First-principles data

InAl<sub>2</sub>As<sub>2</sub>Bi (#156), lattice parameters set to InAl<sub>2</sub>As<sub>2</sub>Sb values by SevenNet-0 (machine-learned potential) => lowest optical-branch frequency at the BZ center (negative for an imaginary mode) 35.53 cm-1
SrAsH (#11), +1.6% isotropic strain within the (010) plane by PET-OMAD-S (machine-learned potential) => lowest optical-branch frequency at the BZ center (negative for an imaginary mode) 56.01 cm-1
calcium aluminum nitride (Ca<sub>3</sub>AlN) (#221) by r²SCAN => lowest optical-branch frequency at the BZ center (negative for an imaginary mode) 153.1 cm-1, electron-phonon interaction constant lambda 0.286, electronic mean free path at T = 300 K 6.312 nm
La4PAsBiSb (P2/m) by HSE => lowest optical-branch frequency at the BZ center (negative for an imaginary mode) 63.49 cm-1
ordered SnS<sub>0.4</sub>Te<sub>0.6</sub> (#12), lattice parameters set to Ge<sub>5</sub>S<sub>2</sub>Te<sub>3</sub> values by PET-OMat-S (machine-learned potential) => lowest optical-branch frequency at the BZ center (negative for an imaginary mode) 45.54 cm-1
ordered Ge<sub>0.3</sub>Si<sub>0.7</sub> (#160), +1.5% isotropic strain within the (0001) plane by HSE => lowest optical-branch frequency at the BZ center (negative for an imaginary mode) 66.68 cm-1
calcium iron silicide (CaFe<sub>2</sub>Si<sub>2</sub>) (#139), +1% [100] uniaxial strain by r²SCAN => lowest optical-branch frequency at the BZ center (negative for an imaginary mode) 163.3 cm-1
RbGeAs (#156) by GGA-PBEsol => lowest optical-branch frequency at the BZ center (negative for an imaginary mode) 72.36 cm-1
gallium aluminum nitride (Ga<sub>2</sub>Al<sub>5</sub>N<sub>7</sub>) (#160) by PET-OMat-S+D3(BJ) (machine-learned potential) => lowest optical-branch frequency at the BZ center (negative for an imaginary mode) 85.26 cm-1, mean phonon thermal conductivity κ<sub>ph</sub> at a temperature of 300 K 123.5 W/(m K), basal-plane (⊥ c) lattice thermal conductivity at T = 300 K 152.3 W/(m K), κ<sub>L</sub>,c(300 K) 66.04 W/(m K), orientation-averaged phonon thermal conductivity at 300 K for isotopically pure material 130.6 W/(m K)
VRuIrGa intermetallic (#216) by GGA-PBEsol => lowest optical-branch frequency at the BZ center (negative for an imaginary mode) 178.5 cm-1
gadolinium silver oxide (GdAgO) (#129) by SOGGA => lowest optical-branch frequency at the BZ center (negative for an imaginary mode) 46.33 cm-1
RhIn<sub>2</sub> intermetallic (#123) by GGA-PBEsol => lowest optical-branch frequency at the BZ center (negative for an imaginary mode) 86.15 cm-1